First-principles data

Crystal & Symmetry & Case & observed & Functional & Remark & Result \\
\hline
L12 CrPt3 & Pm-3m, no. 221 & - & ordered moment 2.22 μB (for Cr, 300 K, ordered alloy) & PBEsol & - & elastic stiffness constant C12 206.2 GPa; elastic stiffness constant C44 135.2 GPa; maximum local spin moment 2.686 μ_B; Poisson's ratio (Hill) 0.312; isotropic aggregate VP 4.764 km/s; vt (polycrystal) 2.491 km/s \\
monoclinic Al5BNP3As2 & Pm, no. 6 & (100) in-plane biaxial strain of +1% & - & PET-MAD-S 1.6 (machine-learned potential) & - & cell volume per atom 18 Å³/atom \\
NbVN2 & Pmm2 & 2 + 2 superlattice & - & PBEsol & - & cell volume per atom 10 Å³/atom \\
Hf2ZrTi2S10 & C2/m & - & - & rev-vdW-DF2 & doubtful: the gap is so narrow that the bands may be inverted & me* 0.64 mₑ \\
tetragonal MoCoAl5 & P4/mmm, no. 123 & - & - & HSE06 & - & calculated band gap 0.0 eV \\
triclinic Sr3Co3N5 & P-1, no. 2 & - & - & r2SCAN & - & mean Bader effective charge QB of Sr 1.45 e; mean Bader effective charge QB of Co 1.02 e; mean Bader effective charge QB of N -1.48 e \\
monoclinic MgP4 & P21/c, no. 14 & - & - & r2SCAN & - & ΔHf -0.4 eV per atom \\
1T-SnSe2 & - & temperature: 600, bands: hse06, doping: 19 & - & Boltzmann transport with scattering in proportion to the density of states (r²SCAN's bands fitted to HSE06's, with spin-orbit coupling) & - & Seebeck coefficient at 600 K and an electron concentration of 10¹⁹ cm⁻³ (scattering rate proportional to the DOS) -337 uV/K; Seebeck coefficient at 600 K and a hole concentration of 10¹⁹ cm⁻³ (scattering rate proportional to the DOS) 441 uV/K \\
rhombohedral NaBa2AgBr6 & R3, no. 146 & P = 1 GPa & - & PBEsol & - & wavenumber of the lowest-lying optical phonon at the Brillouin zone centre (negative if imaginary) 40.67 cm⁻¹; average high-frequency dielectric constant 3.672; mean long-wavelength refractive index 1.916; extraordinary minus ordinary refractive index -0.040 \\
monoclinic Sb3Br2F16 & C2/c, no. 15 & - & - & r²SCAN+rVV10 & - & mean Bader effective charge QB of Sb 3.38 e; mean Bader effective charge QB of Br 0.47 e; mean Bader effective charge QB of F -0.69 e \\
orthorhombic Y3Ag & Immm, no. 71 & - & - & r2SCAN & - & mean Bader basin volume V_Bader of Y 23.8 Å3; mean Bader basin volume V_Bader of Ag 37.7 Å3 \\
B2 LiMg(110) & - & - & - & r2SCAN & on (110), next to Li and Mg & r2SCAN activation energy for H2 dissociation from the gas phase 0.312 eV; ETS for H2 dissociation in r2SCAN 0.31 eV; final-state energy for H2 dissociation onto adjacent sites (r2SCAN) -0.51 eV \\